Calculated properties

* Ge₂Sc₇Te₂ [No. 44]: PBEsol, at 300 K with vibrations V(300 K) from PBEsol including phonons 21.91 Å³/atom